First-principles data

## Cl8CuLi7 in Fm-3m
HSE results
calculated bandgap: 4.58 eV

## Cu8FeNi7V8 in Pm
r²SCAN results
calculated bandgap: 0.00 eV

## KMgP in P4/nmm
HSE results
calculated bandgap: 2.58 eV

## Cd2PSb3Sn2 in C2
HSE results
calculated bandgap: 0.35 eV

## AuCu3F8 in C2/m
HSE06+D3(BJ) results
remark: not the ground state
calculated bandgap: 2.77 eV

## AuCu2Sn in P3m1
HSE results
calculated bandgap: 0.00 eV

## LiO4SiY in P21/c
HSE results
calculated bandgap: 6.97 eV

## MoO2V in Pc
GW (G0W0@HSE06) results
calculated bandgap: 0.00 eV